DFT results

Formula; Symmetry; Case; Functional; Remark; Result
calcium magnesium selenide Ca₅MgSe₆; C2/m, monoclinic; at T = 300 K; r2SCAN+rVV10; -; "cubic anharmonic force as a percentage of the harmonic force at classical thermal displacements 18; 4ph percentage of the scattering rate of heat-carrying modes 12"
glassy 52La₂O₃·48Al₂O₃; -; -; r2SCAN+rVV10; a learned potential made the glass; "clamped-ion relative permittivity 3.60; ε(0) 18.1"
scandium iridium oxide ScIrO₄; P2₁/c, monoclinic; -; r2SCAN; -; "elastic tensor component C11 298 GPa; elastic tensor component C12 155 GPa; elastic tensor component C13 107 GPa; elastic tensor component C22 341 GPa; elastic tensor component C23 120 GPa; elastic tensor component C33 346 GPa"
manganese vanadium fluoride MnVF₅; C2/c, monoclinic; (001) surface, half a plane of MnF termination above F; r2SCAN+U; -; E_surf 0.75 J m-2
Ag₂CdSnSe₂S₂; Fmm2, orthorhombic; sulfur-site vacancy, at the chemical potential limit most favorable to the defect; r2SCAN+rVV10 with HSE06 band edges; further charges may be stable; defect formation energy E^f for a mid-gap Fermi level 1.68 eV
Y2ScZn3; P-3m1; -; r2SCAN; -; bulk modulus 70 GPa
HfTi₂Ni₂Pd₂As₄; Pm, monoclinic; -; r2SCAN; -; "minimum Ni–As interatomic distance 2.34 Å; minimum Pd–As interatomic distance 2.44 Å; minimum Hf–As interatomic distance 2.58 Å; minimum Ti–As interatomic distance 2.59 Å"
glassy Ge₂₇Te₃₈Se₃₅; -; -; r2SCAN+rVV10; a learned potential made the glass; "average Born dynamical charge of germanium 2.29 e; average Born dynamical charge of selenium -1.48 e; average Born dynamical charge of tellurium -0.29 e"
Ag₂Al₂Te₃Se; C2, monoclinic; aluminum-site vacancy; HSE06; -; "E(0/1+) - E_VBM 0.04 eV; E_CBM - E(0/1+) 2.02 eV; E(1-/0) - E_VBM 0.48 eV; E_CBM - E(1-/0) 1.59 eV; E(2-/1-) - E_VBM 1.02 eV; E_CBM - E(2-/1-) 1.04 eV"
BaCoOS; Cmcm; neutral O vacancy, O-rich; r2SCAN; -; "formation energy before geometry optimization 4.95 eV; ΔM_tot 0.0 μB"
Rb2Cd(SeO3)2; R-3m; -; r2SCAN with HSE06 band edges; only lower bounds; "Fermi-level limit for hole doping measured upward from the top of the valence band 0.68 eV; n-type doping limit below the CBM 2.01 eV"
auric chloride; P2₁/c, monoclinic; pressure: 8 GPa; TM; -; electron band mass 1.42 m_0